DFT results

[PET-OMat-S (machine-learned potential)] Cr2FeGaN (P4/mmm): volume of the conventional unit cell = 55.20 Å³, number of atoms in the cell = 5, volume per atom = 11.04 Å³